Simulation summary

- LaIrAl6 [P4/mmm, #123]: r2SCAN lowest optical phonon at the zone centre (negative if imaginary) 75.30 cm⁻¹, mean linear thermal expansion coefficient at 300 K 8.806 10⁻⁶/K, mean Grüneisen parameter at 300 K 1.328, heat capacity at constant pressure at 300 K 182.48 J/(mol K), entropy at 298.15 K 223.28 J/(mol K)
- Sr2NiCu [P63/mmc]: r2SCAN+rVV10 energy above hull 22 meV/atom, cohesive energy 3.25 eV/atom, states at Fermi level 0.79 per eV per atom, unenhanced Sommerfeld coefficient 7.48 mJ/(mol K²), density 4.21 g/cm³
- LaRhCuAl5 [Imm2, #44]: r2SCAN energy above hull 10 meV/atom, cohesive energy 4.55 eV/atom, states at Fermi level 0.32 per eV per atom, unenhanced Sommerfeld coefficient 6.00 mJ/(mol K²), density 5.10 g/cm³
- Ca3AgAl8 [R3m]: r2SCAN energy above hull 108 meV/atom, cohesive energy 3.36 eV/atom, states at Fermi level 0.47 per eV per atom, unenhanced Sommerfeld coefficient 13.3 mJ/(mol K²), density 3.00 g/cm³
- TiV12Al3 [Pmmm, #47]: r2SCAN energy above hull 96 meV/atom, cohesive energy 4.59 eV/atom, states at Fermi level 0.95 per eV per atom, unenhanced Sommerfeld coefficient 35.8 mJ/(mol K²), density 5.50 g/cm³
- amorphous Sb24Ge6Se70: r2SCAN+rVV10 (remark: a learned potential made the glass) vibrational entropy at 300 K 5.29 k_B per atom, zero-point energy 23.5 meV/atom
- La8RuAl2 [C2/m, #12]: r2SCAN energy above hull 39 meV/atom, cohesive energy 4.34 eV/atom, states at Fermi level 0.80 per eV per atom, unenhanced Sommerfeld coefficient 20.8 mJ/(mol K²), density 6.29 g/cm³
- V4Mn3Ir [Pmmm]: r2SCAN energy above hull 65 meV/atom, cohesive energy 4.73 eV/atom, states at Fermi level 0.65 per eV per atom, unenhanced Sommerfeld coefficient 12.16 mJ/(mol K²), density 8.51 g/cm³, formation energy with spin-orbit coupling -0.295 eV/atom